Computed values

Crystal	Symmetry	Theory	Result
monoclinic In₄Se₅S	Cm, no. 8	DFT-LDA	cell volume V 479.7 Å³; number of formula units Z 2
orthorhombic CaAg	Cmcm, no. 63	DFT (PBEsol)	cell volume V 207.1 Å³; number of formula units Z 4
cubic Cs₂Te	Fm3̄m, no. 225	r2SCAN meta-GGA	cell volume V (12 atoms) 721.6 Å³; volume per atom 60.13 Å³
orthorhombic Y₄As₃Bi	Cmmm, no. 65	DFT (PBEsol)	cell volume V 404.6 Å³; number of formula units Z 2